## Cu2ZnHfTe4 [P-42m, tetragonal]
GGA-PBE results
remark: without LO-TO splitting
ω_max(Γ): 205 cm-1